Simulation summary

Hf2N6NbV3 [P-6m2, no. 187]
functional: PET-OMAD-S (machine-learned potential)
softest optical mode frequency at q = 0 (negative if unstable): 66.84 cm-1

Cl6InNaSr2 [R3, no. 146]
functional: r2SCAN+rVV10
mean Bader charge on sodium atoms: 0.89 e
mean Bader charge on strontium atoms: 1.63 e
mean Bader charge on indium atoms: 0.79 e
mean Bader charge on chlorine atoms: -0.82 e

AlIrO4 [Cmmm, no. 65]
functional: WC
enthalpy of formation: -1.72 eV/atom

Cd2Hg2MgTe5 [Cm, no. 8], substitutional zinc impurity at the mercury site (site 1 of 2), 1 out of 6
functional: HSE
calculated largest energy gap near the Fermi level: 1.241 eV
calculated energy gap between occupied and unoccupied states: 1.241 eV

chalcopyrite copper indium telluride, indium-on-tellurium antisite defect, in the growth limit that most favours this defect
functional: r2SCAN+rVV10 with HSE06 band edges
remark: further charges may be stable
E_f(q = -1, EF = E_VBM): 2.68 eV
E_f(q = -2, EF = E_VBM): 4.24 eV

AgAl3Mn2 [P4/mmm, no. 123]
functional: PET-OMat-S (machine-learned potential)
elastic stiffness coefficient c44: 62.55 GPa
ν (Hill average): 0.276
longitudinal wave speed cL in a polycrystal: 5.921 km/s
transverse elastic wave velocity in the polycrystal: 3.294 km/s
θD from elastic constants: 449.9 K

CoNiPt2 [Pmmm, no. 47]
functional: r²SCAN
maximum ρλ over the transport axes: 10.2 ×10⁻¹⁶ Ω m²
spin polarization of the current: 42 %

Mo4O15Y2 [P2_1/c, no. 14], oxygen vacancy, Wyckoff position 4e at (0.28, 0.65, 0.08)
functional: HSE
remark: further charges may be stable
trap level Et − Ev (2+/+): 3.41 eV
trap depth Ec − Et (2+/+): 1.39 eV

TaVCr [Imma]
functional: r²SCAN
density of states at the Fermi energy: 0.44 per eV per atom

Al2CoCr3S8 [R3m, no. 160]
functional: r2SCAN and HSE06
remark: signs depend on the cell's orientation
e15: 0.27 C/m2
e22: -0.02 C/m2
e31: -0.09 C/m2
e33: -0.20 C/m2

FRhS [P3m1, no. 156], rhodium vacancy
functional: HSE
remark: further charges may be stable
trap level Et − Ev (0/−): 0.96 eV
trap depth Ec − Et (0/−): 1.09 eV
trap level Et − Ev (−/2−): 2.02 eV
trap depth Ec − Et (−/2−): 0.02 eV

Ag3Cl2F6Mn [C2/m, no. 12]
functional: r2SCAN+U
Drude plasma energy ħΩ_p: 1.03 eV
rms Fermi velocity ⟨v_F²⟩^(1/2): 1.47 ×10⁵ m/s
figure of merit ρ0λ: 71.0 ×10⁻¹⁶ Ω m²
lowest Drude plasma frequency: 0.68 eV
maximum plasma frequency: 1.36 eV
figure of merit ρλ along the optimal transport axis: 44.7 ×10⁻¹⁶ Ω m²